Calculated properties

| Formula | Symmetry | Case | Theory | r²SCAN adsorption energy E_ads of molecularly adsorbed CH4 [eV] |
|---|---|---|---|---|
| Sc2PtGe | P21/m | (100) surface | r²SCAN | -0.19 |